Simulation summary

[DFT-r2SCAN] trigonal AmGaTeO6 in P-31c: magnetisation = 0.60 T
[r²SCAN+U+rVV10] monoclinic VHI4 in C2/c: magnetisation = 0.10 T
[DFT-r2SCAN] Sc2Ni9Zn in P4/mmm: magnetisation = 0.22 T, spin polarisation at Fermi level = -66 %
[DFT-r2SCAN] Y5Te in Cm: magnetisation = 0.002 T, spin polarisation at Fermi level = -24 %
[r²SCAN+rVV10] C6H6CuN8O4 in P21/c: magnetisation = 0.047 T
[DFT-r2SCAN] tetragonal MnCu2AgSe4 in I-42m: magnetisation = 0.13 T, spin polarisation at Fermi level = 70 %
[r²SCAN+U+rVV10] monoclinic VF4 in C2/m: magnetisation = 0.19 T
[r²SCAN+U] monoclinic PuSrCl4 in C2/c: magnetisation = 0.42 T
[DFT-r2SCAN] tetragonal Ni12Mn3Ge in P4/mmm: magnetisation = 1.14 T, spin polarisation at Fermi level = -26 %
[r²SCAN+rVV10] Ac6MnSi2S14 in P3: magnetisation = 0.10 T
[r²SCAN+rVV10] Rb3NI in P-1: magnetisation = 0.028 T, spin polarisation at Fermi level = 46 %
[r²SCAN+rVV10] monoclinic PuTh2K2Te6 in C2/m: magnetisation = 0.16 T, spin polarisation at Fermi level = 92 %
[r²SCAN+U] Fr2NpF6 in P-3m1: magnetisation = 0.18 T
[DFT-r2SCAN] monoclinic Ir2Ni5Fe5 in C2/m: magnetisation = 1.62 T, spin polarisation at Fermi level = -40 %
[DFT-r2SCAN] orthorhombic Au5MgBa12 in Immm: magnetisation = 0.016 T, spin polarisation at Fermi level = 1 %
[DFT-r2SCAN] tetragonal Pd3CrTi4 in P4/mmm: magnetisation = 0.28 T, spin polarisation at Fermi level = 5 %
[DFT-r2SCAN] rhombohedral Eu2NH in R-3m: magnetisation = 2.36 T, spin polarisation at Fermi level = 100 %
[DFT-r2SCAN] orthorhombic Ga4Fe3Sc2 in Fmmm: magnetisation = 0.43 T, spin polarisation at Fermi level = -30 %
[DFT-r2SCAN] monoclinic PuNa2K3O6 in C2/m: magnetisation = 0.063 T
[DFT-r2SCAN] cubic Ni5AgSe8 in F-43m: magnetisation = 0.057 T, spin polarisation at Fermi level = 68 %
[DFT-r2SCAN] monoclinic KPuO5P in C2/c: magnetisation = 0.38 T
[DFT-r2SCAN] orthorhombic Ga2Sc5 in Ibam: magnetisation = 0.19 T, spin polarisation at Fermi level = 26 %
[r²SCAN+rVV10] monoclinic C12H9EuN2O8 in Cc: magnetisation = 0.21 T
[r²SCAN+rVV10] Ba2NiRh in R3m: magnetisation = 0.058 T, spin polarisation at Fermi level = 44 %